Simulation summary

Task: estimate the r2SCAN+rVV10 shifted to the HSE06 gap result for Lu(ClO₄)₃·3H₂O in P1̄.
Answer: n(589 nm, E nearly ⊥ ac) 1.60, index of refraction at 589 nm along a principal axis tilted 38° from a 1.61 and 589 nm refractive index for polarization 48° off the c-axis 1.62